DFT results

Rb3PaNp2Se6 (C2/m) / r²SCAN+rVV10 / net magnetic moment: 10.00 μB/formula unit
Ba2LaIn4B4N4 (Fmm2) / r2SCAN / total spin moment: 0.00 μB per formula unit
CoB (R-3m) / r2SCAN / total magnetic moment: 0.00 μB/formula unit
Ti3ReS7Te (P3m1) / rVV10 / total magnetic moment: 0.25 μB/formula unit